Computed values

At the DFT-r2SCAN level, Sc3TiRh4 (P4/mmm, No. 123) shows a field gradient Vzz (Ti) of 0.60 ×10²¹ V/m², a field gradient's asymmetry (Ti) of 0.00, a quadrupole coupling size (Ti) of 3.57 MHz and a highest NQR line (Ti) of 0.765 MHz.
At the DFT-r2SCAN level, CaGa8 (I4/mmm, No. 139) shows a field gradient Vzz (Ca) of 0.01 ×10²¹ V/m².
At the r²SCAN+rVV10 level, C13H13ClN2O2 (P2_1, No. 4) shows a field gradient Vzz (Cl) of 35.1 ×10²¹ V/m², a field gradient's asymmetry (Cl) of 0.10, a quadrupole coupling size (Cl) of 69.4 MHz and a highest NQR line (Cl) of 34.8 MHz.
At the DFT-r2SCAN level, Hf2Fe5SiB2 (P4/mbm, No. 127) shows a field gradient Vzz (Hf) of -13.7 ×10²¹ V/m², a field gradient's asymmetry (Hf) of 0.86, a quadrupole coupling size (Hf) of 1118 MHz, a highest NQR line (Hf) of 221 MHz, a field gradient Vzz (Si) of 1.71 ×10²¹ V/m² and a field gradient's asymmetry (Si) of 0.43.
At the DFT-r2SCAN level, Sr2CaRh4Sb3 (P-4m2, No. 115) shows a field gradient Vzz (Sr) of 2.57 ×10²¹ V/m², a field gradient's asymmetry (Sr) of 0.73, a quadrupole coupling size (Sr) of 19.0 MHz, a highest NQR line (Sr) of 3.02 MHz, a field gradient Vzz (Ca) of 3.07 ×10²¹ V/m² and a field gradient's asymmetry (Ca) of 0.00.
At the r²SCAN+rVV10 level, ScPoBr (Pmmn) shows a field gradient Vzz (Br) of -12.3 ×10²¹ V/m², a field gradient's asymmetry (Br) of 0.34, a quadrupole coupling size (Br) of 91.9 MHz and a highest NQR line (Br) of 46.9 MHz.
At the DFT-r2SCAN level, Mg2Pt2Zn (Immm) shows a field gradient Vzz (Mg) of -1.40 ×10²¹ V/m², a field gradient's asymmetry (Mg) of 0.51, a quadrupole coupling size (Mg) of 6.71 MHz, a highest NQR line (Mg) of 1.93 MHz, a field gradient Vzz (Zn) of 11.5 ×10²¹ V/m² and a field gradient's asymmetry (Zn) of 0.76.
At the r²SCAN+rVV10 level, CsZn2InCl6 (C2/c, No. 15) shows a field gradient Vzz (Cs) of 6.19 ×10²¹ V/m², a field gradient's asymmetry (Cs) of 0.05, a quadrupole coupling size (Cs) of 0.513 MHz, a highest NQR line (Cs) of 0.110 MHz, a field gradient Vzz (Zn) of 3.86 ×10²¹ V/m² and a field gradient's asymmetry (Zn) of 0.91.